| formula | symmetry | method | result |
|---|---|---|---|
| magnesium tantalum oxide Mg₂Ta₂O₅ | No. 2 | DFT-r2SCAN | cell volume V 609.7 Å³; number of formula units Z 6; volume per atom 11.29 Å³ |
| Mn3CoPd2 | P4/mmm | DFT-PBEsol | cell volume V 80.34 Å³; number of atoms in the cell 6 |
| V-W compound V₂W₃ | No. 166 | MACE-MPA-0 (machine-learned potential) | cell volume V (hexagonal axes, 15 atoms) 226.9 Å³ |
| magnesium silver vanadium oxide Mg₂Ag₃VO₆ | No. 70 | PBE+U | cell volume V (96 atoms) 1120 Å³; volume per atom 11.67 Å³ |